DFT results

In the lab, Th7Rh3 (P63mc) shows a = 10.02 Å (D10_2).
Q: What does PBEsol give for Th7Rh3 [P6_3mc, no. 186]?
A: The lattice parameter a is 9.898 Å and the c-axis length is 6.195 Å.

Q: What does DD-r2SCANH with spin-orbit coupling give for LiY2CuSe4 [R3m]?
A: The calculated E_g is 2.1 eV.

Q: What does HSE06 give for Li_{i} in zirconium oxide [P4_2/nmc, no. 137] (remark: further charges may be stable)?
A: The charge-state transition level (+/0) referenced to the VBM is 5.72 eV and the charge-state transition level (+/0) under the CBM is 0.01 eV.

Q: What does r2SCAN+rVV10 give for CdInBr2F [P2_1/m, no. 11]?
A: The closest Cd–F contact distance is 2.29 Å, the closest In–F contact distance is 2.43 Å and the closest Cd–Br contact distance is 2.71 Å.

Task: estimate the rSCAN result for BaHfAu2Ga2 [P-6m2, no. 187] (remark: doubtful: it includes the strain energy of another functional's geometry).
Answer: formation energy -0.7 eV atom⁻¹

Q: What does r2SCAN give for Nb2PtAu [P4/mmm, no. 123]?
A: The mean atomic volume is 17 Å^3/atom.

Q: What does r2SCAN give for CoBe2 [Cmcm, no. 63]?
A: The interband contribution to ε_2 at 3 eV is 14 and the interband contribution to ε_2 at 5 eV is 11.

Q: What does r2SCAN give for Ca2RhIn3 [P6_3/mmc, no. 194]?
A: The closest Rh–In contact distance is 2.84 Å and the closest Ca–In contact distance is 3.29 Å.

In experiments on In2O3 (Ia-3), the band gap is 2.6 eV and the optical gap is 3.7 eV.
Task: estimate the HSE06 result for indium sesquioxide [Pnma, no. 62].
Answer: calculated min. direct gap 1.84 eV and calculated fundamental gap including spin–orbit effects 1.71 eV

Task: estimate the PBEsol result for Mg2Cd3S5 [Imm2, no. 44].
Answer: mean atomic volume 24 Å^3/atom

Task: estimate the r2SCAN result for Ta5Nb6Sb [Immm, no. 71].
Answer: width of the energy range where the principal components of Re ε differ in sign 0.00 eV and average imaginary part of the interband relative permittivity (800–2500 nm) 55

Q: What does r2SCAN+SOC give for electrons in RbLaW2O8 [C2/m] (remark: The electrons are so heavy that they may hop rather than move in bands, which the calculation assumes)?
A: The thermoelectric power at 900 K and a carrier density of 1e+18 cm⁻³ is -798 μV/K, the thermoelectric power at 900 K and a carrier density of 1e+19 cm⁻³ is -600 μV/K, the thermoelectric power at 900 K and a carrier density of 1e+20 cm⁻³ is -401 μV/K and the thermoelectric power at 900 K and a carrier density of 1e+21 cm⁻³ is -203 μV/K.